Computed values

SrMgFe₄O₈ (space group P3̄1m) / HSE / cell volume 172.8 Å³ / number of atoms in the cell 14 / volume per atom 12.34 Å³
Hf3TiC4 (space group Cmmm) / PET-MAD-S 1.6 (machine-learned potential) / conventional cell volume 191.4 Å³ / number of formula units Z 2
SmCo₂B₂ (space group I4/mmm) / r²SCAN / unit cell volume 122.6 Å³ / number of atoms in the cell 10 / volume per atom 12.26 Å³
RuO2 (space group P42/mnm) / optB88-vdW / volume of the conventional unit cell (6 atoms) 64.12 Å³
Sc₄NbV₃Ir₈Sb₈ (space group C2) / r²SCAN / volume of the conventional unit cell 946.6 Å³ / number of atoms in the cell 48
In4NPSbAs (space group I-4) / r²SCAN / volume of the unit cell (16 atoms) 403.6 Å³ / volume per atom 25.22 Å³
AlLa (space group Pm3̄m) / r2SCAN+D3(BJ) / volume of the unit cell (Z = 1) 54.24 Å³ / volume per atom 27.12 Å³
CdHgSeTe (space group P3m1) / r²SCAN / cell volume V 129.1 Å³ / number of formula units Z 1
P₄S₁₀ (space group R3c) / r2SCAN+rVV10 / volume of the unit cell (hexagonal axes, Z = 6) 2287 Å³ / volume per atom 27.23 Å³
Hf₂Co₂Ag (space group P4/mbm) / GGA-PBEsol / unit cell volume (Z = 2) 154.9 Å³
OsRu₂Pd₄ (space group C2/m) / GGA-PBEsol / unit cell volume (14 atoms) 196.8 Å³
V₃Ir₅ (space group Amm2) / optB86b-vdW / volume of the conventional unit cell (16 atoms) 221.1 Å³